First-principles data

crystal	symmetry	method	in-plane electron effective mass [mₑ]	electron DOS effective mass [mₑ]	electron effective density of states (Nc) at room temperature [per cm³]	energy separation to the next conduction band of the same spin [eV]	hole effective mass mp* [mₑ]	in-plane hole effective mass m*h,∥ [mₑ]
TcAgCl5	P-1	r²SCAN+rVV10	0.98	4.7	2.6e+20	0.12	2.9	2.5